C<sub>2</sub>H<sub>3</sub>CuClN [P2<sub>1</sub>/m] was studied in r²SCAN+D3(BJ), where its unit cell volume (16 atoms) equals 194.2 Å³.
Within DFT-r2SCAN, CoSb3 [Im-3] is found to have a unit cell volume (32 atoms) of 742.7 Å³.
Nb<sub>8</sub>Ba<sub>7</sub>K<sub>8</sub>PoS<sub>32</sub> [P1] was studied in DFT-r2SCAN, where its unit cell volume (Z = 1) equals 1676 Å³ and its volume per atom equals 29.92 Å³.
proustite (silver thioarsenite) was studied in DFT-r2SCAN, where its unit cell volume (hexagonal axes, 42 atoms) equals 909.7 Å³.
Within r²SCAN+D3(BJ), RbSbO2 [C2/c] is found to have a unit cell volume of 325.3 Å³ and a number of atoms in the cell of 16.
Al<sub>2</sub>YLuO<sub>6</sub> [P4/mmm] was studied in DFT-PBE, where its unit cell volume (Z = 1) equals 101.5 Å³.
SnHf<sub>3</sub> [P6<sub>3</sub>/mmc] was studied in DFT-HSE06, where its unit cell volume equals 173.0 Å³ and its number of formula units Z equals 2.
Within DFT-r2SCAN, ZnLiKH<sub>4</sub> [P6<sub>3</sub>] is found to have a unit cell volume of 198.2 Å³ and a number of formula units Z of 2.
Within MACE-MPA-0 (machine-learned potential), TaBiSn<sub>2</sub>O<sub>6</sub> [Amm2] is found to have a unit cell volume of 352.2 Å³ and a number of formula units Z of 2.
Within PET-OMat-S (machine-learned potential), Nb<sub>2</sub>ZrHfN<sub>4</sub> [P2/m] is found to have a unit cell volume (8 atoms) of 91.59 Å³.
Ti2Os [P-3m1] was studied in DFT-HSE06, where its unit cell volume (Z = 2) equals 91.03 Å³.
SrRh2Sn2 [I4/mmm] was studied in DFT-r2SCAN, where its unit cell volume equals 226.8 Å³, its number of formula units Z equals 2 and its volume per atom equals 22.68 Å³.